First-principles data

## CrCs2Cl5 (space group P4/mmm)
r²SCAN+U+rVV10 results
Néel point: 12 K
molecular-field ordering temperature: 49 K
Weiss constant θ: -49 K
magnon bandwidth: 8.4 meV
spin-wave velocity vsw (maximum): 6.0 km/s
slowest spin-wave velocity vsw: 1.2 km/s